r2SCAN run on hexagonal Zr3IrCoNiAl3 (P-6) finished: ΔEf = -0.75 eV/atom
r2SCAN run on orthorhombic Ca3Au9In2 (Immm) finished: D(EF) = 0.29 per eV per atom